Computed values

## MgSb<sub>2</sub>Se<sub>2</sub>Te<sub>2</sub> in R-3m, temperature: 600, bands: hse06, carriers: electrons, doping: 19
r2SCAN's bands fitted to HSE06's (with spin-orbit coupling) results
E<sub>g</sub> of the adopted band structure in HSE06 with spin-orbit interaction: 0.56 eV

## CdP<sub>4</sub> (cadmium tetraphosphide) in P2<sub>1</sub>/c
r2SCAN's bands fitted to HSE06's (with spin-orbit coupling) results
E<sub>g</sub> of the adopted band structure in HSE06 with spin-orbit interaction: 0.95 eV